trigonal InSnS3 [P-31m] / r²SCAN+D3(BJ) / CBM effective mass: 0.18 m_0